intermetallic V<sub>2</sub>AlZn<sub>2</sub> (P1)
functional: PET-OMat-S (machine-learned potential)
volume of the unit cell: 71.67 Å³
number of formula units Z: 1